Simulation summary

r2SCAN meta-GGA gives rhombohedral Ba2Pt6GaP [No. 166] a colour CIELAB (L*) of 76, a colour CIELAB (a*) of -2, a colour CIELAB (b*) of 2 and a colour CIELAB (C*) of 2. r2SCAN meta-GGA predicts that orthorhombic ordered Zr0.5Ti0.5Ir [No. 63] has a plasma frequency of 3.06 eV, a rms Fermi velocity of 3.86 ×10⁵ m/s, a resistivity times mean free path of 22.4 ×10⁻¹⁶ Ω m², a lowest plasma frequency of 1.55 eV, a highest plasma frequency of 4.17 eV and a resistivity times mean free path along best axis of 11.6 ×10⁻¹⁶ Ω m². HSE06 hybrid DFT predicts that rhombohedral Lu3YC3 [No. 161] has a calculated band gap of 1.18 eV. r2SCAN meta-GGA gives monoclinic Ca3Pd4In7 [No. 12] a colour CIELAB (L*) of 86, a colour CIELAB (a*) of -1, a colour CIELAB (b*) of 7 and a colour CIELAB (C*) of 7. r²SCAN+U gives triclinic Na5Fe3As2O10 [No. 1] a net moment of 0.00 μB/atom. r²SCAN+rVV10 predicts that monoclinic Rb3SmTb2S6 [No. 12] has an energy of formation of -2.17 eV/atom. r2SCAN meta-GGA gives monoclinic Sm3Ru2Ge4 [No. 12] a permittivity at 633 nm (ε1) of 3.7 and a permittivity at 633 nm (ε2) of 15. r2SCAN meta-GGA predicts that Ba2Zn2P2O [C2/m] has an electrons per atom (filled shells, O 2p) of 5.3 and a band centre from the valence band top (filled shells, O 2p) of -3.34 eV. r2SCAN meta-GGA predicts that Ti2NbV [F-43m] has a net moment of 0.06 μB/atom. HISS+SOC predicts that tungsten at the scandium position (12-fold site) in monoclinic Sc5Pd4Si6 [No. 12] (1 in every 10 substituted) has a density of states within about 0.4 eV of the Fermi level of 0.283 states/eV per atom. r²SCAN+U predicts that Ni2O(SO4) [C2/m] (at 300 K) has a lattice thermal conductivity of 1.8 W/(m K), an isotopically pure lattice thermal conductivity of 1.8 W/(m K), a lattice thermal conductivity in 100 nm grains of 1.5 W/(m K), a lattice thermal diffusivity of 0.78 mm²/s and an isochoric heat capacity of 2.33 MJ/(m³ K). MACE-MPA-0 (machine-learned potential) gives orthorhombic Ti4RuNiAl6 [No. 44] (remark: without LO-TO splitting) a top optical phonon of 343 cm-1.